Simulation summary

SnPd (space group P6_3/mmc) | DFT (r2SCAN) | electrons per atom (filled shells, Pd 4d): 9.3 | band centre from the Fermi level (filled shells, Pd 4d): -3.56 eV | electrons per atom (filled shells, Sn 5s): 1.5 | band centre from the Fermi level (filled shells, Sn 5s): -7.37 eV | electrons per atom (filled shells, Sn 5p): 2.5 | band centre from the Fermi level (filled shells, Sn 5p): -3.15 eV
InPtSi2 (space group P1) | DFT (r2SCAN) | volume: 20 Å³/atom
Zr7Cu4S16 (space group R3m), N atom occupying a S lattice site (NS), Wyck. 3a, frac. coords. 0 0 0.43, most defect-favoring growth limit | r2SCAN with HSE06 band edges | formation energy with Fermi level at valence band top (charge +1): 2.35 eV | formation energy with Fermi level at valence band top (charge 0): 1.73 eV | formation energy with Fermi level at valence band top (charge -1): 1.75 eV
Ga2In2P3As (space group P3m1), (11-20)-oriented surface, d_slab = 10.1 Å | DFT-PBEsol | surface energy: 0.5 J/m2